Hf2NbGe2 in P4/mbm was studied in DFT-r2SCAN, where its volume of the unit cell equals 180.0 Å³, its number of atoms in the cell equals 10 and its volume per atom equals 18.00 Å³. trigonal Ce2AsO2 in P-3m1, #164 was studied in DFT-r2SCAN, where its cell volume V (Z = 1) equals 94.70 Å³. Within DFT-PBEsol, orthorhombic Co7Ni in Pmm2, #25 is found to have a volume of the unit cell (8 atoms) of 82.58 Å³. Within r2SCAN+rVV10, Hf2InC MAX phase in P63/mmc is found to have a unit cell volume (Z = 2) of 139.3 Å³.